Computed values

## AlAuSe2 (P42/m, No. 84)
r2SCAN+rVV10 results
remark: without LO-TO splitting
highest Γ-point phonon frequency: 429 cm-1

## clinopyroxene CaGe2O6Zn (C2/c, No. 15)
r²SCAN results
distance to the convex hull: 10 meV/atom
cohesive energy (E_coh): 4.99 eV per atom
mass density: 4.82 g/cm³

## NaAtO3 (Pnma)
r²SCAN results
mean Na Bader volume: 7.8 Å3
mean At Bader volume: 17.2 Å3
mean O Bader volume: 15.2 Å3

## SrAgAsO4 (Cmcm), (112) surface, ending in O over O, from the bulk band edges
r²SCAN results
E_vac − E_CBM: 3.47 eV

## Na2O7Se2 (P-1, No. 2)
r²SCAN results
modulus of rigidity (G): 16 GPa
Young's modulus: 40 GPa

## monoclinic GeP (C2/m)
HSE06 with spin–orbit coupling results
ni at 600 K: 1.6e+15 cm^-3
ni at 900 K: 1.2e+17 cm^-3

## Au4Bi2InSn (Imma, No. 74)
r²SCAN results
volume: 24.1 Å^3/atom

## BiCa2O6Y (R3, No. 146)
HSE06 results
calculated Eg: 3.81 eV

## LaCuSi (P63/mmc)
r²SCAN results
mass density: 5.94 g/cm³
energy above the lowest-energy combination of other phases: -42 meV/atom
cohesive energy (E_coh): 4.84 eV per atom
D(EF): 0.28 per eV per atom

## YbCu3Fe4O12 (Im-3)
r2SCAN+U results
μ_Yb: 0.84 Bohr magnetons

## half-Heusler CoMnSb (F-43m, No. 216), (110) slab, slab: large
r²SCAN results
r²SCAN adsorption energy of C: 2.624 eV

## BiSbSTeSe (Cm)
rVV10 results
bulk modulus: 33 GPa

## HgZn2Se3 (Imm2), temperature: 600, bands: hse06, carriers: electrons, doping: 19
phonons at Γ and the response to a field (r2SCAN+rVV10) results
static permittivity entered in the AMSET transport calculation: 13.1
effective polar optical phonon energy ħω_po: 18 meV

## Sc4CoNi2 (I4/mmm)
r²SCAN results
maximum on-site magnetic moment: 1.35 Bohr magnetons
magnetic polarization J: 0.16 T
absolute value of the spin polarization at EF: 32 %
energetic preference for ferromagnetism over the lowest-lying alternative ordering: 17 meV per magnetic atom

## CoNi7 (Fm-3m, No. 225)
r2SCAN+rVV10 results
volume: 10.5 Å^3/atom

## Al2As3B (P3m1, No. 156), under biaxial strain of +1% in the (0001) plane
HSE06 results
calculated Eg: 1.12 eV

## alpha-BaCu2Se2, Va_Ba
r2SCAN with HSE06 band edges results
(-/0) acceptor level above the valence band: 0.03 eV
(-/0) acceptor level below the conduction band: 1.66 eV
(2-/-) double acceptor level above the valence band: 0.10 eV
(2-/-) double acceptor level below the conduction band: 1.59 eV

## CuIn3 (P21/m)
r²SCAN results
CIELAB lightness L*: 94
CIE a*: 0.00
CIELAB yellow-blue coordinate b*: -1
CIE 1976 a,b chroma: 1

## Cr3Ge2Mo3 (R32, No. 155), (1,1) superlattice
r²SCAN results
D(E) averaged from about 0.4 eV below to about 0.4 eV above EF: 0.638 states/eV per atom

## AlO4W (C2/m, No. 12), (001)-plane biaxial strain: +2%, cell clamped out of plane
HSE06 results
remark: doubtful: two programs disagree under PBEsol
energy difference ΔE with respect to the unstrained lattice: 14.86 meV/atom

## CrRu3Ta6 (P21/m, No. 11)
r²SCAN results
calculated Eg: 0.00 eV

## MnPdSi (Pnma, No. 62)
r²SCAN results
Mn 3d orbital occupancy per atom: 5.7
mean energy of the filled manganese 3d states measured from the Fermi level: -2.97 eV
Pd 4d orbital occupancy per atom: 9.3
mean energy of the filled palladium 4d states measured from the Fermi level: -4.51 eV
Si 3p orbital occupancy per atom: 3.2
mean energy of the filled silicon 3p states measured from the Fermi level: -4.15 eV

## Mg2WRh5B2 (P4/mbm)
r²SCAN results
5d-projected local density of states at the Fermi level per eV per tungsten atom: 0.88
4d-projected local density of states at the Fermi level per eV per rhodium atom: 0.35
2p-projected local density of states at the Fermi level per eV per boron atom: 0.11

## Hf2Ni (C2/m, No. 12)
r²SCAN results
ρλ figure of merit along the worst transport axis: 20.1 ×10⁻¹⁶ Ω m²

## Ag3AlGe4Sr2 (P-4m2, No. 115)
r²SCAN results
unscreened Drude plasma energy: 4.44 eV
lowest of the three principal unscreened plasma energies: 1.68 eV
energy of the lowest plasmon mode: 13.13 eV
absorptance averaged over the solar spectrum in the opaque limit: 45 %
daylight transmittance of a 10 nm film: 30 %
bandwidth of hyperbolic dispersion: 0.30 eV

## F-43m CdSe (100)/Cmce Ba2PdF6 (100) heterojunction
r2SCAN+rVV10 with HSE06 band edges results
valence band offset ΔEv (positive if lower in Ba2PdF6): 2.03 eV
conduction band offset ΔEc (positive if lower in Ba2PdF6): -0.609 eV

## Sr3AlSb3 (Cmce)
r2SCAN+rVV10 results
vib. free energy (50 K): 22 meV/atom
vib. free energy (100 K): 15 meV/atom
vib. free energy (200 K): -12 meV/atom
vib. free energy (298 K): -50 meV/atom
vib. free energy (600 K): -212 meV/atom
vib. free energy (1000 K): -486 meV/atom

## Bi2FePdZr2 (I-42d, No. 122), (101) slab, terminated by half a plane of ZrBi, with Pd beneath
r²SCAN results
surface energy σ: 1.45 J m-2

## GeNa2O4Zn (Pc, No. 7)
r2SCAN+rVV10 results
mass density: 3.94 g/cm³
energy above the lowest-energy combination of other phases: -18 meV/atom
cohesive energy (E_coh): 4.34 eV per atom

## FeMg2Y2 (I4/mmm, No. 139)
r²SCAN results
unscreened Drude plasma energy: 3.44 eV
lowest of the three principal unscreened plasma energies: 2.62 eV
energy of the lowest plasmon mode: 11.98 eV
−Re(ε)/Im(ε) at a wavelength of 633 nm: 0.31
absorptance averaged over the solar spectrum in the opaque limit: 39 %
daylight transmittance of a 10 nm film: 26 %

## GaAlP2 (I-42d), Al migration by the vacancy mechanism, charge: 3, path: the easiest
r2SCAN on a learned potential's paths results
migration barrier: 1.80 eV

## AlAs2B (Pmm2, No. 25), under biaxial strain of +1.5% in the (001) plane
HSE06 results
calculated Eg: 0.80 eV